Calculated properties

Crystal & Space group & Case & Method & Remark & Result \\
\hline
KB$_{21}$H$_{18}$ & C2 & self-trapped electron polaron & r2SCAN meta-GGA & the carrier may be free & E$_{ST}$ 0.60 eV; level position below the CBM 1.25 eV; lattice distortion energy 0.65 eV \\
Lu$_3$AlO$_6$ & Cmc2$_1$ & self-trapped electron polaron & r2SCAN meta-GGA & - & E$_{ST}$ 0.30 eV; level position below the CBM 1.81 eV; lattice distortion energy 1.51 eV; hopping barrier 0.30 eV \\
Ga8SbAs7 & F-43m & self-trapped electron & r2SCAN meta-GGA & no self-trapped carrier was found & E$_{ST}$ 0.00 eV \\
BeSnAsP & I212121 & self-trapped electron & r2SCAN meta-GGA & no self-trapped carrier was found & E$_{ST}$ 0.00 eV \\
Sr$_2$ZnN$_2$ & I4/mmm & self-trapped electron polaron & r2SCAN meta-GGA & no self-trapped carrier was found & E$_{ST}$ 0.00 eV \\
NaInSnS4 & I-4 & self-trapped electron & r2SCAN+rVV10 & - & E$_{ST}$ 0.12 eV; level position below the CBM 0.96 eV; lattice distortion energy 0.84 eV; hopping barrier 0.12 eV \\
Zn$_2$Ti$_3$O$_8$ & P4$_3$32 & self-trapped electron polaron & r2SCAN meta-GGA & - & E$_{ST}$ 0.13 eV; level position below the CBM 0.82 eV; lattice distortion energy 0.69 eV; hopping barrier 0.05 eV \\
X2-Y2SiO5 & C2/c & self-trapped electron & r2SCAN meta-GGA & - & E$_{ST}$ 0.25 eV; level position below the CBM 1.36 eV; lattice distortion energy 1.11 eV \\
Sr6Pd5O15 & C2 & self-trapped hole & r2SCAN meta-GGA & - & E$_{ST}$ 0.47 eV; E$_t$ − E$_v$ 1.06 eV; lattice distortion energy 0.59 eV \\
CaAl2Si2-type BaCd$_2$As$_2$ & - & self-trapped electron polaron & r2SCAN+rVV10 & no self-trapped carrier was found & E$_{ST}$ 0.00 eV \\
Mg2Al2Se5 & P-3m1 & self-trapped hole & r2SCAN+rVV10 & - & E$_{ST}$ 0.02 eV \\
InSbO4 & P21/c & self-trapped electron & r2SCAN meta-GGA & no self-trapped carrier was found & E$_{ST}$ 0.00 eV \\